DFT results

1. hafnium tetrachloride (HfCl$_{4}$) [P2/c]: PET-OMat-S+D3(BJ) (machine-learned potential) volume of the unit cell (10 atoms) 274.1 Å³
2. aluminum indium nitride AlInN$_{2}$ [P4/mmm]: PBE+D3 volume of the conventional unit cell 43.30 Å³, number of formula units Z 1, volume per atom 10.82 Å³
3. Zr$_{2}$ReRh intermetallic [Pm$\bar{3}$m]: r2SCAN unit cell volume 283.5 Å³, number of atoms in the cell 16
4. Sc5SbTe4 [R-3m]: r2SCAN conventional cell volume (hexagonal axes, Z = 3) 769.5 Å³, volume per atom 25.65 Å³
5. CrIr$_{3}$ intermetallic [Pm$\bar{3}$m]: LDA unit cell volume (Z = 1) 52.58 Å³
6. Y$_{2}$CrFe$_{3}$Co$_{2}$C$_{2}$ [Fmmm]: r2SCAN (remark: doubtful: the cell isn't fully relaxed) unit-cell volume (40 atoms) 513.3 Å³, volume per atom 12.83 Å³
7. potassium scandium neptunium sulfide K$_{2}$Sc$_{2}$NpS$_{6}$ [C2/m]: r2SCAN+rVV10 unit cell volume 564.3 Å³, number of atoms in the cell 22, volume per atom 25.65 Å³
8. Ga4PBi3 [P-43m]: r2SCAN volume of the unit cell (8 atoms) 229.2 Å³
9. MgPdPt intermetallic [Pnma]: r2SCAN volume of the conventional unit cell (Z = 4) 184.0 Å³, volume per atom 15.33 Å³
10. FeCo$_{3}$ intermetallic [Imma]: r2SCAN unit cell volume 178.9 Å³, number of atoms in the cell 16
11. Hf$_{8}$Fe$_{2}$Pt intermetallic [C2/m]: r2SCAN unit-cell volume (22 atoms) 427.0 Å³
12. lithium cobalt iron oxide Li$_{4}$CoFe$_{2}$O$_{7}$ [C2]: r2SCAN+U volume of the unit cell (Z = 2) 303.0 Å³